At the HSE06, on the structure from r²SCANh level, ilmenite cadmium metatitanate shows an electronic permittivity in HSE06 of 4.73.